Simulation summary

Q: What does r2SCAN give for ScPdAgGa [F-43m]?
A: The formation energy relative to the convex hull is 100 meV per atom, the cohesive energy (E$_{coh}$) is 4.03 eV per atom, the D(E$_{F}$) is 0.48 per eV per atom, the unrenormalised electronic heat capacity coefficient is 4.52 mJ/(mol K²) and the density ρ is 8.18 g/cm3.

Q: What does r2SCAN give for Sc$_{3}$Cu$_{2}$In$_{3}$ [P$\bar{6}$2m]?
A: The formation energy relative to the convex hull is 22 meV per atom, the cohesive energy (E$_{coh}$) is 3.82 eV per atom, the D(E$_{F}$) is 0.51 per eV per atom, the unrenormalised electronic heat capacity coefficient is 9.60 mJ/(mol K²) and the density ρ is 6.39 g/cm3.

Q: What does r²SCAN+rVV10 give for non-crystalline Si$_{0.62}$Mg$_{0.17}$Y$_{0.11}$Al$_{0.1}$O$_{0.593}$N$_{0.755}$ (remark: a learned potential made the glass)?
A: The vibrational entropy at room temperature is 1.60 k_B per atom and the energy of zero-point motion is 97.6 meV per atom.

Task: estimate the r2SCAN result for YMgPd$_{5}$Si$_{2}$ [P4/mmm].
Answer: formation energy relative to the convex hull 89 meV per atom, cohesive energy (E$_{coh}$) 4.73 eV per atom, D(E$_{F}$) 0.18 per eV per atom, unrenormalised electronic heat capacity coefficient 3.87 mJ/(mol K²) and density ρ 7.80 g/cm3